We ran DFT-PBEsol on cubic MnMo₂Re in F-43m (remark: not the ground state) and found that its elastic constant C12 is 223.6 GPa, its elastic constant C44 is 117.0 GPa, its largest spin moment on one atom is 2.240 μB, its Poisson's ratio (Hill average) is 0.344, its longitudinal speed of sound in a polycrystal is 5.564 km/s and its transverse speed of sound in a polycrystal is 2.710 km/s. We ran DFT-PBEsol on CsCl-type FeRh (on the lattice of RhGa) and found that its elastic constant C12 is 162.4 GPa, its elastic constant C44 is 109.9 GPa, its largest spin moment on one atom is 3.134 μB, its Poisson's ratio (Hill average) is 0.324, its longitudinal speed of sound in a polycrystal is 5.509 km/s and its transverse speed of sound in a polycrystal is 2.813 km/s. In the lab, unstrained FeRh (ordered, Pm-3m) shows an ordered moment of 3.1 μB (for Fe, ferromagnetic phase, approximate). When cubic Cu₂GdMg in Fm-3m is calculated with DFT-r2SCAN, the elastic constant C12 is 55.68 GPa, the elastic constant C44 is 21.46 GPa, the largest spin moment on one atom is 6.919 μB, the Poisson's ratio (Hill average) is 0.358, the longitudinal speed of sound in a polycrystal is 3.829 km/s and the transverse speed of sound in a polycrystal is 1.801 km/s.